Q: What does r²SCAN give for KSc2Hf3B8O2 in No. 187?
A: The unit cell volume (16 atoms) is 173.1 Å³.

Task: estimate the r²SCAN result for HfWZr2C4 in No. 47.
Answer: cell volume V (8 atoms) 96.69 Å³ and volume per atom 12.09 Å³

Task: estimate the r²SCAN result for NiAs-type NiTe in P63/mmc.
Answer: volume of the unit cell (Z = 2) 73.09 Å³

Task: estimate the r²SCAN result for antiferrodistortive strontium titanate.
Answer: cell volume (Z = 4) 238.3 Å³

Q: What does r²SCAN give for Ca3Al2As4 in Pnnm?
A: The unit-cell volume (Z = 2) is 433.8 Å³.

Task: estimate the GGA-PBEsol result for Ta2P2TeSe in C2 (remark: doubtful: it relaxed to a cell whose proportions differ from the given one's by over 8%).
Answer: unit cell volume 217.1 Å³ and number of atoms in the cell 12

Task: estimate the GGA-PBE result for Sc3Mn2Sb3 in No. 193.
Answer: volume of the unit cell (16 atoms) 331.5 Å³

Q: What does r²SCAN give for B33 ZrNi?
A: The volume of the conventional unit cell (8 atoms) is 132.3 Å³ and the volume per atom is 16.54 Å³.

Q: What does GGA-PBEsol give for LaCoPb6 in No. 123?
A: The unit cell volume (8 atoms) is 229.3 Å³.

Q: What does SevenNet-0+D3(BJ) (machine-learned potential) give for PbLaScO4 in I4mm?
A: The unit cell volume (14 atoms) is 207.6 Å³.

Q: What does rev-vdW-DF2 give for GeSb2Se4 in No. 160?
A: The unit cell volume (hexagonal axes, 21 atoms) is 545.4 Å³.

Q: What does r²SCAN give for PbFCl-type yttrium fluorosulfide?
A: The unit cell volume (Z = 2) is 97.30 Å³.

Q: What does r²SCAN give for NaAg(NO3)2 in No. 15?
A: The conventional cell volume (40 atoms) is 507.2 Å³ and the volume per atom is 12.68 Å³.

Q: What does SevenNet-0 (machine-learned potential) give for CuAlCr4S8 in No. 216?
A: The unit cell volume is 988.9 Å³ and the number of atoms in the cell is 56.

Task: estimate the GGA-PBEsol result for SrZrO2Te in No. 99.
Answer: unit cell volume (5 atoms) 105.0 Å³ and volume per atom 21.01 Å³

Task: estimate the rigid-ion Morse (force field) result for TiSi2O6 in No. 5.
Answer: cell volume V (18 atoms) 258.6 Å³

Task: estimate the r2SCAN+rVV10 result for PbHg6In8Te20 in No. 82.
Answer: volume of the conventional unit cell (70 atoms) 2460 Å³ and volume per atom 35.14 Å³

Task: estimate the GGA-PBEsol result for RhAsS in P213.
Answer: volume of the unit cell (12 atoms) 191.6 Å³

Task: estimate the r2SCAN+D4 result for CuHS in P2/c.
Answer: unit cell volume (12 atoms) 170.9 Å³

Q: What does r2SCAN+U give for LuMoO4 in No. 15?
A: The volume of the unit cell (Z = 4) is 281.8 Å³ and the volume per atom is 11.74 Å³.

Task: estimate the r²SCAN result for Cu2NbAs2 in No. 164.
Answer: unit-cell volume 81.27 Å³ and number of formula units Z 1

Task: estimate the r2SCAN+SOC result for Ga13C2 in No. 166.
Answer: unit cell volume (hexagonal axes, 45 atoms) 873.8 Å³

Task: estimate the r²SCAN result for Na4Er3BiS8 in No. 166.
Answer: unit cell volume (hexagonal axes) 1084 Å³ and number of atoms in the cell 48

Task: estimate the r²SCAN result for CoAg7 in No. 225 (remark: not the ground state).
Answer: unit-cell volume (Z = 4) 537.9 Å³ and volume per atom 16.81 Å³

Q: What does r2SCAN+D3(BJ) give for ordered Ni5AsTe0.5Se1.5 in No. 38?
A: The conventional cell volume (32 atoms) is 469.7 Å³.

Q: What does HSE give for β-CdP2 in P43212?
A: The volume of the unit cell is 562.8 Å³ and the number of atoms in the cell is 24.

Task: estimate the r²SCAN result for FeCoOsGe in No. 216.
Answer: cell volume V 203.8 Å³ and number of atoms in the cell 16

Q: What does PET-OMat-S (machine-learned potential) give for SnPb4Ge5 in I-4?
A: The unit cell volume is 654.5 Å³ and the number of formula units Z is 2.

Q: What does r2SCAN+D3(BJ) give for ordered InSe0.5S0.5 in No. 6?
A: The cell volume V is 450.1 Å³ and the number of atoms in the cell is 16.

Task: estimate the revTPSS result for enargite-type copper thiophosphate.
Answer: unit cell volume (Z = 2) 274.2 Å³

Q: What does r²SCAN give for EuCrH5 in No. 62?
A: The unit cell volume (Z = 4) is 259.8 Å³.

Task: estimate the SevenNet-l3i5 (machine-learned potential) result for gadolinium indate (GdInO3) in No. 12.
Answer: volume of the unit cell 299.0 Å³, number of atoms in the cell 20 and volume per atom 14.95 Å³